Simulation summary

CaTaGe3 (P63/mmc) was studied in r2SCAN, where its ratio of absorption cross-section to particle volume for a small sphere suspended in water at wavelengths of 400 to 700 nm equals 12 μm²/μm³ and its ratio of absorption cross-section to particle volume for a small sphere suspended in water at wavelengths of 700 to 1350 nm equals 4.4 μm²/μm³.
Within r2SCAN, YSc5Rh4 (P4/mmm) is found to have a ratio of absorption cross-section to particle volume for a small sphere suspended in water at wavelengths of 400 to 700 nm of 23 μm²/μm³ and a ratio of absorption cross-section to particle volume for a small sphere suspended in water at wavelengths of 700 to 1350 nm of 6.6 μm²/μm³.
Au5Zn (Cmmm, no. 65) was studied in r2SCAN, where its ratio of absorption cross-section to particle volume for a small sphere suspended in water at wavelengths of 400 to 700 nm equals 29 μm²/μm³ and its ratio of absorption cross-section to particle volume for a small sphere suspended in water at wavelengths of 700 to 1350 nm equals 1.6 μm²/μm³.
CaSc4Pd5 (P4/mmm, no. 123) was studied in r2SCAN, where its ratio of absorption cross-section to particle volume for a small sphere suspended in water at wavelengths of 400 to 700 nm equals 34 μm²/μm³ and its ratio of absorption cross-section to particle volume for a small sphere suspended in water at wavelengths of 700 to 1350 nm equals 5.1 μm²/μm³.